Simulation summary

HSE12+SOC predicts that Lu2OSeF2 (No. 166) (biaxial ε∥ = +2%, (11-20) plane) has a calculated Eg (direct) of 3.748 eV.
r2SCAN+rVV10 gives 1L-MoO3/1L-ZrNCl an interlayer binding energy of 8.75 meV/Å^2.
r2SCAN meta-GGA gives Al0.8Si0.12B0.08ON0.37 glass (remark: a learned potential made the glass) a dielectric constant κ (static) of 8.721.
r2SCAN+rVV10 gives carbon-site nitrogen (NC) (site 1 of 2) in Nb2TiC3 (No. 12) (site fraction 1/18) an average DOS within approximately ±0.4 eV of the Fermi level of 0.313 states/eV per atom.
r2SCAN meta-GGA gives ZnScF5 (No. 15) an effective mass of conduction electrons along a direction inclined 6° to the reciprocal lattice vector a* of 0.74 mₑ, a conduction-band effective mass along b of 0.83 mₑ and an electron effective mass along a direction 6° from [001] of 0.84 mₑ.
HSE06 hybrid DFT predicts that RbTl(BF4)2 (No. 166) has a calculated Eg^dir of 7.63 eV, a calculated band gap with SOC of 6.80 eV and a calculated lowest direct bandgap including spin-orbit interaction of 7.32 eV.
r2SCAN meta-GGA gives a (10-10) slab of Pt2In3 (No. 164) (PtIn-terminated, with PtIn beneath) a workfunction of 4.38 eV.
SevenNet-0+D3(BJ) (machine-learned potential) predicts that Rb2PbSb2 (No. 72) has a lowest zone-centre optic mode frequency (negative when imaginary) of 31.45 1/cm.
r2SCAN meta-GGA predicts that half-Heusler LiAlGe has an ωLO,max of 354 1/cm.
r2SCAN meta-GGA predicts that PdAuZn6 (No. 12) has a volume per atom of 14.6 Å³/atom.
r2SCAN meta-GGA predicts that BeMg3Te4 (I-42m) has a static dielectric constant ε0 of 7.8.
r2SCAN meta-GGA gives Tb3InN (Pm-3m) a density of states at the Fermi level of 0.36 per eV per atom.
PET-OMAD-S (machine-learned potential) predicts that Ta4Re (No. 87) (at 5 gigapascals) has a volume per atom of 16.6 Å³/atom.
LDA+U gives Ba2IrPdO6 (No. 225) an average DOS within approximately ±0.2 eV of the Fermi level of 1.254 states/eV per atom.
HSE06 hybrid DFT gives interstitial oxygen at the interface of silicon grown on (001)-oriented Si0.75Ge0.25 (at a coverage of 1.66 × 10¹⁴ atoms cm⁻²) (remark: the alloy is an ordered stand-in; a nearly equal site gives another shift) a ΔE (interstitial in Si0.75Ge0.25 interior minus main interface site) of -0.01 eV, an energy change on moving from the main interface site to an interstitial site in the interface of 0.00 eV and a ΔE (main interface site → interstitial site in Si interior) of 0.03 eV.
r2SCAN meta-GGA predicts that TiMoS3 (No. 11) (remark: metallic, and in good metals electrons carry most of the heat) has a B/G ratio of 1.49, a longitudinal speed of sound of 6.18 km s⁻¹, a transverse acoustic velocity of 3.68 km s⁻¹, a mean sound velocity vm of 4.07 km s⁻¹, a Debye temperature θD of 472 K and a glass limit of κ_lat of 1.1 W/(m K).